Formula; Space group; System; Functional; Remark; Result; observed
Cu2Ag2TeO6; C2/m; (110)-oriented surface, outermost layer Cu, subsurface 2 O, from the bulk band edges; DFT-r2SCAN; -; surface ionization potential 5.62 eV; -
ScGeBiTe4; -; atomically thin sheet; DFT-PBEsol; doubtful; ionization potential 5.69 eV; -
γ-Ca2SiO4; -; (010)-oriented surface, outermost layer half a layer of Ca, subsurface O, from the bulk band edges; DFT-r2SCAN; -; surface ionization potential 5.58 eV; -
rubidium indium telluride (RbInTe2); I4/mcm; (110)-oriented surface; DFT-r2SCAN; -; surface ionization potential 3.44 eV; -
Ca2NBr; R-3m; (11-20) surface, 3.7 Å film; rSCAN; -; surface ionization potential 3.08 eV; -
Fe2O2(TeO3); P21/c; (001) surface, ending in O over O and Fe, from the bulk band edges; DFT-HSE06; -; surface ionization potential 7.85 eV; -
gadolinium silver titanium oxide (GdAgTi2O6); Pmn21; (010)-oriented surface; DFT-r2SCAN; -; surface ionization potential 6.21 eV; -
LaSiBO5; P31; (10-10) surface, ending in O over O, LaSi (out of LaSiO) and O, from the bulk band edges; DFT-r2SCAN; -; surface ionization potential 7.44 eV; -
CdSnGe2O6; C2/c; (001) surface, 10.5 Å film; HISS; -; surface ionization potential 6.52 eV; -
strontium magnesium chromium fluoride (SrMgCrF7); P21/c; (12-1)-oriented surface; r2SCAN+U; -; surface ionization potential 7.36 eV; -
yttrium bismuth oxide (Y2Bi2O7); P21; (101)-oriented surface, outermost layer 3 O, subsurface Bi, BiO2, BiO, YO2, BiO, Y, YO2 and YO3, from the bulk band edges; DFT-HSE06; -; surface ionization potential 6.31 eV; -
NaSiAsTe; Pca21; (010)-oriented surface; DFT-r2SCAN; -; surface ionization potential 4.11 eV; -
wurtzite ZnTe; P63mc; (11-20) surface, ending in ZnTe over ZnTe, from the bulk band edges; r2SCAN+rVV10; -; surface ionization potential 5.27 eV; ZnTe (F-43m): surface ionisation energy = 5.79 eV
GdLuO3; Pnma; (100) surface, ending in 2 O over GdO, from the bulk band edges; DFT-r2SCAN; -; surface ionization potential 5.64 eV; -
calcium aluminum carbide (CaAl2C2); P-3m1; (01-11)-oriented surface; DFT-r2SCAN; -; surface ionization potential 3.29 eV; -
Cs2HgAsBr6; Fm-3m; (111) surface; r2SCAN+rVV10; -; surface ionization potential 5.89 eV; -
rubidium palladium carbide (Rb2PdC2); P-3m1; (21-30)-oriented surface, outermost layer Rb, subsurface PdC2, from the bulk band edges; DFT-HSE06; -; surface ionization potential 3.48 eV; -
bismuth titanium oxide (Bi2TiO5); Cmc21; (310)-oriented surface; r2SCAN+rVV10; -; surface ionization potential 7.00 eV; -
barium strontium sulfide (BaSr3S4); P4/mmm; (001)-oriented surface, outermost layer SrS, subsurface SrS and SrS, from the bulk band edges; DFT-HSE06; -; surface ionization potential 5.21 eV; -
half-Heusler BiPdY; -; (100)-oriented surface, outermost layer Pd, subsurface YBi, from the bulk band edges; DFT-HSE06; -; surface ionization potential 3.61 eV; -
Mo2SSe2Te; -; atomically thin sheet; DFT (LDA); doubtful; ionization potential 5.21 eV; -
Sr3NaSbO6; R-3c; (10-11)-oriented surface, outermost layer half a layer of NaSr, subsurface O, from the bulk band edges; DFT-HSE06; -; surface ionization potential 5.28 eV; -
KClO3; Pnma; (100) surface, ending in 2 O over K, from the bulk band edges; DFT-r2SCAN; -; surface ionization potential 6.80 eV; -
GaMgAsTe; Pca21; (010)-oriented surface; r2SCAN+rVV10; -; surface ionization potential 5.18 eV; -